Computed values

At the DFT-r2SCAN level, RbICl (Cmcm) shows a formation energy of -1.4 eV/atom.

At the DFT-r2SCAN level, Ti$_4$PtN$_2$ (Cmcm, orthorhombic) shows a formation energy of -1.5 eV/atom.

According to MACE-MPA-0 (machine-learned potential), ordered W$_{0.5}$Mo$_{0.5}$Rh$_3$ (P$\bar{6}$m2, hexagonal) has a formation energy of -0.3 eV/atom.

According to DFT-r2SCAN, Ca2UO5 (P21/c) has a formation energy of -3.4 eV/atom.

According to r2SCAN+rVV10, Y5NiSb2 (Pnma) has a formation energy of -0.9 eV/atom.

At the SevenNet-0 (machine-learned potential) level, Au$_4$AgSn (C2/m, monoclinic) shows a formation energy of -0.1 eV/atom.

At the vdW-DF-cx level, Mg2Y3Al (P-3m1) shows a formation energy of -0.2 eV/atom.

According to DFT-r2SCAN, Ti$_3$Co$_2$Ga$_4$ (C2/m, monoclinic) has a formation energy of -0.4 eV/atom.

According to DFT-PBEsol, FeIn2 (Fddd) (remark: not the ground state) has a formation energy of 0.3 eV/atom.

At the DFT-r2SCAN level, GaTi$_4$N$_3$ (P6$_3$/mmc, hexagonal) shows a formation energy of -1.7 eV/atom.

At the DFT-PBEsol level, ordered Sn$_{0.5}$Ge$_{0.5}$Se$_{0.5}$Te$_{0.5}$ (R$\bar{3}$m, rhombohedral) (R$\bar{3}$m-ordered, unlike-pair fraction 12%) shows a formation energy of -0.3 eV/atom.

According to r2SCAN+rVV10, RbPuSiS$_4$ (P$\bar{1}$, triclinic) has a formation energy of -1.6 eV/atom.

According to DFT-r2SCAN, gadolinium disulfide (GdS$_2$) (P2$_1$/c, monoclinic) has a formation energy of -2.0 eV/atom.

According to DFT-r2SCAN, ThTa$_3$Ni$_2$ (P6/mmm, hexagonal) has a formation energy of 0.1 eV/atom.

According to DFT-r2SCAN, AgAu$_4$Zn$_3$ (I4/mmm, tetragonal) has a formation energy of -0.2 eV/atom.

According to MACE-MPA-0 (machine-learned potential), ScInBiO2 (I4mm) has a formation energy of -1.8 eV/atom.